First-principles data

Compound  Space group  Case  Functional  Formation enthalpy [eV atom⁻¹]
ScNiCu2  I-4m2, No. 119  -  r2SCAN meta-GGA  -0.2
LaY0.875In0.125O3  Pnma, No. 62  randomly mixed alloy  r2SCAN meta-GGA  -3.6
C14H13CuN3OS  P-1, No. 2  -  r²SCAN+rVV10  -0.1
NaTlSiF6  P312  -  r2SCAN meta-GGA  -3.1